Calculated properties

## AuCs (space group #225)
HSE results
E_form: -0.25 eV atom⁻¹

## Mg5Se4Te (space group #119)
r²SCAN results
remark: doubtful: it includes the strain energy of another functional's geometry
E_form: -1.37 eV atom⁻¹

## TaLaBa2O6 (space group #225)
r2SCAN, harmonic results
frequency of the lowest-lying optic mode at the Brillouin-zone centre (r²SCAN, imaginary taken as negative): -141 cm-1
largest vibrational wavenumber at the Brillouin-zone centre (r2SCAN, LO shift omitted): 825 cm-1
lowest wavenumber of the cell-doubling phonons calculated with r2SCAN (negative if imaginary): -122 cm-1
max. imag. phonon freq. (r2SCAN, listed as negative, 0 if none): -141 cm-1
r²SCAN maximum phonon frequency ω_max: 825 cm-1

## TlSbTe2 (space group P-3m1)
r2SCAN+rVV10 results
G-modulus: 17.4 GPa
E-modulus: 44.7 GPa

## RuTh (space group #63)
r²SCAN results
hyperbolic window width ΔE: 0.00 eV
chroma √(a*² + b*²): 2
lightness in CIE L*a*b* colour space: 82
redness (a*): -1
color coordinate b*: 2
smallest principal plasma frequency ħω_p: 2.63 eV

## In3N2As (space group #156)
PW91 results
electronic DOS in a window of about ±0.2 eV centered on the Fermi energy: 0.163 states/eV per atom

## AlMg (space group #227), using the LiAl cell parameters
r²SCAN results
electronic DOS in a window of about ±0.2 eV centered on the Fermi energy: 0.389 states/eV per atom

## RhBaAs (space group #194)
r²SCAN results
cell volume per atom: 25.4 Å³ per atom

## Zr4InC2S (space group P-6m2)
r²SCAN results
E_form: -1.20 eV atom⁻¹

## silicon-doped AlGaN alloy (85% Al, doping level 10^18 cm^-3, growth conditions T = 1050 °C and Δμ(N) = −1 eV)
VASP (PBEsol, Makov-Payne) results
remark: the most electrons that any dose of the donor gives
log₁₀(doping limit/cm⁻³): 18.94

## Cu2GeSe3 (space group #5)
r²SCAN results
density ρ: 5.56 g/cc
atomisation energy per atom: 3.45 eV atom⁻¹
total density of states (TDOS) at EF: 0.107 per eV per atom
experiment: Cu2GeSe3 (tetragonal): density 5.57 g/cm³ (experimental, not X-ray)

## alpha-GeTe
CHGNet 0.3.0 (machine-learned potential) results
wavenumber of the lowest-lying optical phonon at the Brillouin zone centre (negative if imaginary): 43.69 cm-1

## Sc2BSi2 (space group #139)
GGA-PBEsol results
remark: without LO-TO splitting
highest optical phonon frequency at Γ: 900 cm-1

## cubic ReO3 (space group #221)
r²SCAN results
remark: doubtful
EPC constant λ: 0.216
conduction-electron mean free path at room temperature: 24.37 nm

## TaWMoRu (space group F-43m)
r²SCAN results
remark: without LO-TO splitting
highest optical phonon frequency at Γ: 241 cm-1

## AlCsTeSe (space group #71)
r²SCAN results
density ρ: 3.95 g/cc
atomisation energy per atom: 3.47 eV atom⁻¹